Calculated properties

HfZrCu (space group P4/mmm) by HSE12+SOC → volume 19.3 Å³/atom
amorphous HfO2, Yb on Hf's site, mean over sites, Fermi level at the valence band's top, against fcc Yb and hcp Hf by r2SCAN (remark: the same calculation in HSE06 failed its lab check; a learned potential made the glass) → formation energy (charge -1) 3.66 eV, formation energy (charge -2) 7.07 eV
BaSrGa4 (space group P6/mmm) by r2SCAN → unscreened plasma energy of free electrons 3.40 eV, least unscreened plasma energy over polarisations 1.75 eV, lowest plasmon 2.19 eV, width of clear window above plasmon 0.00 eV, plasmonic quality −ε1/ε2 at 633 nm 0.33, sunlight absorbed by an opaque piece 53 %
CsYCdSe3 (space group Cmcm), Cs on Cd's site, in the growth that favours it most by r2SCAN+rVV10 with HSE06 band edges → formation energy with Fermi level in mid gap 2.44 eV
ZnVO(PO4) (space group C2/c) by r2SCAN+U shifted to the HSE06 gap → onset of direct absorption at 1 per μm 4.46 eV, theoretical onset above band gap 1.76 eV, onset of direct absorption at 10 per μm 4.83 eV, direct absorption at 589 nm 0.00 per μm, efficiency of an ideal solar cell 0.5 μm thick by direct absorption 1.4 %
Rb3La2CeS6 (space group C2/m) by r2SCAN+rVV10 → mean Bader charge (Rb) 0.80 e, mean Bader charge (La) 1.92 e, mean Bader charge (Ce) 1.89 e, mean Bader charge (S) -1.36 e
Cs6Au2IBr3 (space group C2/m) by r2SCAN+rVV10 → electrons per atom (filled shells, Br 4p) 5.8, band centre from the valence band top (filled shells, Br 4p) -1.36 eV
Al2SnO(BO3)2 (space group R32) by r2SCAN + SOC → valence spin splitting 3 meV, conduction spin splitting 0.00 meV
ScSnO2F (space group P4mm) by r2SCAN → theoretical band gap 2.48 eV
WPd6Zn (space group P4/mmm) by r2SCAN → elastic constant (C11) 289 GPa, elastic constant (C12) 161 GPa, elastic constant (C13) 157 GPa, elastic constant (C33) 267 GPa, elastic constant (C44) 105 GPa, elastic constant (C66) 115 GPa
Te (space group R-3), at a pressure of 1 GPa by HSE06 → lowest optical phonon at the zone centre (negative if imaginary) 64.61 cm⁻¹
PtCuAl3 (space group P3m1), (11-20) surface, 6.3 Å film by r2SCAN → mean distance to the nearest neighbour 2.483 Å, distance between the film's outermost nuclei 4.364 Å, shortest distance between two atoms 2.448 Å
LiCl(100)/SrSnO3(010) by r2SCAN+rVV10 → work of separation 0.750 J/m², shortest distance across 1.83 Å, interface dipole 2.09 eV
SrPtIn4 (space group Cmcm) by r2SCAN → volume 24.6 Å³/atom
Sr3NpZr2N6 (space group C2/m) by r2SCAN → sizes of spin moments (with spin-orbit coupling, Np) 2.34 μB
CaSn2S3 (space group I4/mmm) by r2SCAN + SOC (remark: The undoped crystal's own electrons and holes change the coefficient by 10 μV/K or more up to 10¹⁹ per cm³ at 600 K and up to 10¹⁹ at 900 K, and the second set's often at heavier doping and lower temperature too. Those values hang on the gap, and on giving electrons and holes the same relaxation time. r2SCAN usually makes a gap too narrow. HSE06 gives these bands a gap of 0.47 eV) → undoped Seebeck coefficient (300 K) 165 μV/K, undoped Seebeck coefficient (600 K) 92 μV/K, undoped Seebeck coefficient (900 K) 67 μV/K
Hf3SnO8 (space group P2), F-on-O substitution (F_O), on the 2e position, fractional coordinates 0.28, 0.21, 0.82 by r2SCAN with HSE06 band edges → zero phonon line (hole capture at charge -1) 4.09 eV, relaxation energy (hole capture at charge -1) 1.27 eV, mean phonon energy (hole capture at charge -1) 62 meV, lower bound on the Huang Rhys factor (hole capture at charge -1) 20.3, classical barrier to nonradiative capture (hole capture at charge -1) 1.58 eV, emission peak if radiative (hole capture at charge -1) 2.83 eV
Cs2PbPuO6 (space group C2/m) by r2SCAN → theoretical band gap 1.00 eV
Mn3S4 (space group Fd-3m) by r2SCAN → net magnetic moment 1.14 μB/atom
YMnCrO5 (space group P21/c) by HSE06 → sizes of the largest moments within atomic spheres (Mn) 3.26 μB, sizes of the largest moments within atomic spheres (Cr) 1.78 μB
Sr2CoSi2O7 (space group P-421m) by HSE06 → theoretical least direct gap 4.59 eV
SrVO3 (space group P21/m), temp. 600 K by r2SCAN+U → lattice thermal conductivity 2.5 W/(m K), isotopically pure lattice thermal conductivity 2.5 W/(m K), lattice thermal conductivity in 100 nm grains 2.0 W/(m K), lattice thermal diffusivity 0.99 mm²/s, isochoric heat capacity 2.54 MJ/(m³ K), heat capacity weighted anharmonic linewidth percent of frequency 6.7
Al2Te3 (space group I41md) by vdW-DF2 → theoretical smallest direct gap 1.741 eV; vs measured: Al2Te3 (wurtzite, P63mc): optical gap = 2.2 eV (300 K)
TiSi2C3 (space group P3m1) by r2SCAN (remark: without LO-TO splitting) → highest zone-center phonon frequency 893 cm-1